Simulation summary

HSE06 run on Cd4ZnS5 [R3m], In on Cd's site, site 3a at 0 0 0.4 finished: transition level above valence band (+1/0) = 2.17 eV, transition level below conduction band (+1/0) = 0.03 eV
r2SCAN with HSE06 band edges run on burpalite (Na2CaZrSi2O7F2), magnesium atom occupying a sodium lattice site (Mg_{Na}), Wyck. 4e, frac. coords [0.11, 0.07, 0.12] finished: transition level above valence band (+1/0) = 5.91 eV, transition level below conduction band (+1/0) = 0.83 eV
r2SCAN with HSE06 band edges run on alpha-Y2TiO5, interstitial hydrogen (H_{i}) finished: transition level above valence band (+1/-1) = 3.62 eV, transition level below conduction band (+1/-1) = 1.57 eV
r2SCAN with HSE06 band edges run on orthorhombic ZnTa2O6, nitrogen atom occupying an oxygen lattice site (N_{O}), 8d site (0.24, 0.21, 0.07) finished: transition level above valence band (+1/0) = 1.41 eV, transition level below conduction band (+1/0) = 3.24 eV, transition level above valence band (0/-1) = 1.58 eV, transition level below conduction band (0/-1) = 3.07 eV
r2SCAN+rVV10 with HSE06 band edges run on bismuthinite (Bi2S3), fluorine atom occupying a sulfur lattice site (F_{S}), Wyckoff position 4c at (0.21, 0.25, 0.31) (remark: further charges may be stable) finished: transition level above valence band (+1/-1) = 1.90 eV, transition level below conduction band (+1/-1) = 0.08 eV
r2SCAN+rVV10 with HSE06 band edges run on BaThBr6 [Pmma], K on Ba's site (remark: further charges may be stable) finished: transition level above valence band (0/-1) = 0.93 eV, transition level below conduction band (0/-1) = 3.06 eV
r2SCAN with HSE06 band edges run on hexagonal MgCN2 [P63/mmc, No. 194], lithium atom occupying a magnesium lattice site (Li_{Mg}) (remark: further charges may be stable) finished: transition level above valence band (0/-1) = 1.01 eV, transition level below conduction band (0/-1) = 3.96 eV
HSE06 run on rhombohedral Ba3ZnPtO6 [R-3c, No. 167], zinc monovacancy (V_{Zn}) (remark: further charges may be stable) finished: transition level above valence band (0/-1) = 0.66 eV, transition level below conduction band (0/-1) = 3.65 eV, transition level above valence band (-1/-2) = 1.08 eV, transition level below conduction band (-1/-2) = 3.23 eV
r2SCAN with HSE06 band edges run on Ca4Si2O7F2 [P21/c], F on O's site, site 4e at 0.3 0.54 0.84 finished: transition level above valence band (+1/-1) = 5.02 eV, transition level below conduction band (+1/-1) = 1.43 eV
r2SCAN with HSE06 band edges run on monoclinic Sr2Zr3O8 [C2/m, No. 12], oxygen monovacancy (V_{O}), Wyckoff 4i, at 0.4 0 0.55 in direct coordinates (remark: further charges may be stable) finished: transition level above valence band (+2/+1) = 3.43 eV, transition level below conduction band (+2/+1) = 2.08 eV, transition level above valence band (+1/0) = 4.41 eV, transition level below conduction band (+1/0) = 1.10 eV
r2SCAN with HSE06 band edges run on Mg6SeS5 [C2/m], Se on S's site, site 4g at 0 0.33 0 finished: transition level above valence band (+1/0) = 0.22 eV, transition level below conduction band (+1/0) = 3.32 eV
HSE06 run on triclinic WSb2O6 [P-1, No. 2], carbon atom occupying an oxygen lattice site (C_{O}), Wyckoff 2i, at 0.02 0.74 0.94 in direct coordinates finished: transition level above valence band (+4/+3) = 1.83 eV, transition level below conduction band (+4/+3) = 0.61 eV
r2SCAN with HSE06 band edges run on rhombohedral ordered Cd0.2Zn0.8Se [R3m, No. 160], interstitial hydrogen (H_{i}) finished: transition level above valence band (+1/-1) = 1.32 eV, transition level below conduction band (+1/-1) = 0.58 eV
r2SCAN with HSE06 band edges run on KCuZrSe3 [Cmcm], interstitial H finished: transition level above valence band (+1/-1) = 0.65 eV, transition level below conduction band (+1/-1) = 0.36 eV
r2SCAN with HSE06 band edges run on monoclinic ordered Ga0.25Al0.75N [Pm, No. 6], magnesium atom occupying an aluminum lattice site (Mg_{Al}), Wyckoff site 1a, x = 0.5, y = 0, z = 0.33 (remark: further charges may be stable) finished: transition level above valence band (0/-1) = 0.89 eV, transition level below conduction band (0/-1) = 4.04 eV
HSE06 run on α-quartz SiO2, carbon–phosphorus complex (C_{O}–P_{Si}) (remark: C_O–P_Si(-1) is lower with its parts further apart) finished: transition level above valence band (0/-1) = 5.06 eV
DD-RSH-CAM run on chalcopyrite ZnSiAs2, arsenic monovacancy (V_{As}) finished: transition level above valence band (+1/0) = 0.58 eV, transition level below conduction band (+1/0) = 1.19 eV, transition level above valence band (0/-1) = 0.67 eV, transition level below conduction band (0/-1) = 1.10 eV, transition level above valence band (-1/-2) = 1.68 eV, transition level below conduction band (-1/-2) = 0.08 eV
HSE06 run on kyanite (Al2SiO5) [P-1], interstitial H finished: transition level above valence band (+1/-1) = 4.90 eV, transition level below conduction band (+1/-1) = 2.82 eV
r2SCAN with HSE06 band edges run on ZrO2 [Pca21], Y on Zr's site finished: transition level above valence band (0/-1) = 0.73 eV, transition level below conduction band (0/-1) = 4.76 eV
r2SCAN with HSE06 band edges run on triclinic Ag2W2O7 [P-1, No. 2], fluorine atom occupying an oxygen lattice site (F_{O}), Wyckoff 2i, at 0.17 0.51 0.7 in direct coordinates (remark: further charges may be stable) finished: transition level above valence band (+1/0) = 2.19 eV, transition level below conduction band (+1/0) = 0.67 eV
r2SCAN with HSE06 band edges run on orthorhombic ordered PbZr0.2Ti0.8O3 [Cmm2, No. 35], oxygen monovacancy (V_{O}), Wyckoff site 2b, x = 0, y = 0.5, z = 0.89 (remark: further charges may be stable) finished: transition level above valence band (+2/+1) = 2.52 eV, transition level below conduction band (+2/+1) = 0.69 eV
DD-RSH-CAM run on rhombohedral ordered Mg0.5Cd0.5Te [R3m, No. 160], interstitial hydrogen (H_{i}) finished: transition level above valence band (+1/-1) = 1.42 eV, transition level below conduction band (+1/-1) = 1.34 eV
r2SCAN with HSE06 band edges run on orthorhombic BaMgO2 [Cmcm, No. 63], chromium atom occupying a magnesium lattice site (Cr_{Mg}) finished: transition level above valence band (+1/0) = 3.54 eV, transition level below conduction band (+1/0) = 1.15 eV, transition level above valence band (0/-1) = 4.00 eV, transition level below conduction band (0/-1) = 0.68 eV
r2SCAN+rVV10 with HSE06 band edges run on orthorhombic Ag2SnSe2S [Cmc21, No. 36], antimony atom occupying a tin lattice site (Sb_{Sn}) (remark: further charges may be stable) finished: transition level above valence band (+1/-1) = 0.30 eV, transition level below conduction band (+1/-1) = 0.51 eV